Within r2SCAN+U+rVV10, CuMo2O7 [P2/c] is found to have a maximum on-site magnetic moment of 0.76 Bohr magnetons, a magnetisation μ0M of 0.00 T and a min(E_non-FM) − EFM of -7 meV per magnetic atom.

Within r2SCAN, AlCo2Mn [Fm-3m, no. 225] is found to have a maximum on-site magnetic moment of 2.86 Bohr magnetons, a magnetisation μ0M of 1.06 T, a modulus of the electron spin polarization P(EF) of 38 % and a min(E_non-FM) − EFM of 40 meV per magnetic atom. Experiment gives it a saturation magnetisation of 0.988 T (bulk).

SiSrZr [P4/nmm, no. 129] was studied in r2SCAN, where its maximum on-site magnetic moment equals 0.16 Bohr magnetons, its magnetisation μ0M equals 0.00 T, its modulus of the electron spin polarization P(EF) equals 0.00 % and its min(E_non-FM) − EFM equals -36 meV per magnetic atom.

Fe2O3Rb2 [Cm, no. 8] was studied in r2SCAN+U, where its maximum on-site magnetic moment equals 3.22 Bohr magnetons, its magnetisation μ0M equals 0.00 T and its min(E_non-FM) − EFM equals -152 meV per magnetic atom.

Within r2SCAN+rVV10, Fe2PdS4 [P4122, no. 91] is found to have a maximum on-site magnetic moment of 3.41 Bohr magnetons, a magnetisation μ0M of 0.09 T, a modulus of the electron spin polarization P(EF) of 18 % and a min(E_non-FM) − EFM of -234 meV per magnetic atom.

MnPd4 [I4/m, no. 87] was studied in r2SCAN, where its maximum on-site magnetic moment equals 4.21 Bohr magnetons, its magnetisation μ0M equals 0.00 T, its modulus of the electron spin polarization P(EF) equals 0.00 % and its min(E_non-FM) − EFM equals -38 meV per magnetic atom.

CoO32Se8Te7 [P1, no. 1] was studied in r2SCAN, where its maximum on-site magnetic moment equals 2.02 Bohr magnetons and its magnetisation μ0M equals 0.05 T.

GaK2O4V [Pbca, no. 61] was studied in r2SCAN+U (remark: the magnetic order is undecided), where its maximum on-site magnetic moment equals 1.46 Bohr magnetons, its magnetisation μ0M equals 0.19 T and its min(E_non-FM) − EFM equals 0.0 meV per magnetic atom.

Mo16O44Y [P1, no. 1] was studied in r2SCAN+U, where its maximum on-site magnetic moment equals 1.34 Bohr magnetons and its magnetisation μ0M equals 0.01 T.

O12OsPr6 [R-3, no. 148] was studied in r2SCAN (remark: 4f moments left out; the magnetic order is undecided), where its maximum on-site magnetic moment equals 0.91 Bohr magnetons, its magnetisation μ0M equals 0.08 T and its min(E_non-FM) − EFM equals 1 meV per magnetic atom.

Ba6HfMnMo2O18Zn2 [Immm, no. 71] was studied in r2SCAN, where its maximum on-site magnetic moment equals 2.52 Bohr magnetons, its magnetisation μ0M equals 0.00 T and its min(E_non-FM) − EFM equals -3 meV per magnetic atom.

Within r2SCAN+U, inverse spinel Ga2NiO4 [Imma, no. 74] is found to have a maximum on-site magnetic moment of 1.68 Bohr magnetons and a magnetisation μ0M of 0.00 T.

Within r2SCAN, black dioptase (CuO3Si) [R-3, no. 148] is found to have a maximum on-site magnetic moment of 0.67 Bohr magnetons, a magnetisation μ0M of 0.00 T and a min(E_non-FM) − EFM of -22.3 meV per magnetic atom.